Simulation summary

Calculations on double perovskite Ba2ScTaO6 [Fm-3m] with r²SCAN yield a strain at the best match to 4H-SiC(0001) that keeps its symmetry of 5.7 %, a smallest cell that fits 4H-SiC(0001) within 2% of 205 Å², a strain at the best simple match to 4H-SiC(0001) that keeps its symmetry of 5.7 % and a strain at the best simple match to 4H-SiC(0001) of 5.7 %.
Calculations on Pt5RhNi4 [P4/mmm, No. 123] with r²SCAN yield an elastic constant (C11) of 395 GPa, an elastic constant (C12) of 148 GPa, an elastic constant (C13) of 190 GPa, an elastic constant (C33) of 307 GPa, an elastic constant (C44) of 139 GPa and an elastic constant (C66) of 84.9 GPa.
Calculations on Zn5Ag4Pt [P4/mmm, No. 123] with r²SCAN yield an interband ε2 (0.5 eV) of 69, an interband ε2 (0.75 eV) of 24, an interband ε2 (1 eV) of 15, an interband ε2 (1.25 eV) of 10, an interband ε2 (1.5 eV) of 6.7 and an interband ε2 (2 eV) of 8.6.
With r²SCAN, we obtain for Ta5Nb6Mo [Cmmm] an interband ε2 (3 eV) of 19 and an interband ε2 (5 eV) of 22.
Calculations on NiAl (nickel monoaluminide) [C2/m, No. 12] with r²SCAN yield a longitudinal speed of sound in a polycrystal of 6.833 km/s, a transverse speed of sound in a polycrystal of 3.717 km/s and an elastic Debye temperature of 540.4 K.
Calculations on Bi2Ti2O7 (bismuth pyrotitanate) [C2/m, No. 12] with r2SCAN shifted to the HSE06 gap + SOC yield a refractive index at long wavelengths of 2.26, an electronic permittivity of 5.09, a refractive index at 589 nm of 2.35, a birefringence at long wavelengths of 0.061, a birefringence at 589 nm of 0.078 and a Abbe number of 18.
With r²SCAN, we obtain for Mo4TaTi [Cmmm, No. 65] an elastic constant (C44) of 90.4 GPa, an elastic constant (C55) of 149 GPa and an elastic constant (C66) of 92.1 GPa.
With r²SCAN, we obtain for Zr5NbRu4 [P4/mmm] a formation energy of -0.55 eV per atom.
Calculations on Pb3ZnLa5 [P6_3/mcm, No. 193] with r²SCAN yield a net spin moment (with spin-orbit coupling) of 2.44 μB per formula unit.
With r²SCAN, we obtain for Ru4Al3P [Pmmm] a plasma frequency of 5.69 eV, a rms Fermi velocity of 6.00 ×10⁵ m/s, a resistivity times mean free path of 10.8 ×10⁻¹⁶ Ω m², a lowest plasma frequency of 4.88 eV, a highest plasma frequency of 6.16 eV and a resistivity times mean free path along best axis of 9.10 ×10⁻¹⁶ Ω m².
With r²SCAN, we obtain for Pb2RaBrF5 [P4/nmm, No. 129] an electrons per atom (filled shells, Pb 6s) of 1.9, a band centre from the valence band top (filled shells, Pb 6s) of -5.13 eV, an electrons per atom (filled shells, Pb 6p) of 0.8, a band centre from the valence band top (filled shells, Pb 6p) of -3.10 eV, an electrons per atom (filled shells, Br 4p) of 5.5 and a band centre from the valence band top (filled shells, Br 4p) of -0.63 eV.
Calculations on PbWO3(SeO3) [P-1] with r²SCAN yield a bulk modulus of 57 GPa.